We ran HSE06 hybrid DFT on La2HgO2Te2 (#137) and found that its net magnetisation per formula unit is 0.00 Bohr magnetons.
When La2RuSiAs (#129) is calculated with r2SCAN meta-GGA (remark: the magnetic order is undecided), the net magnetisation per formula unit is 0.34 Bohr magnetons.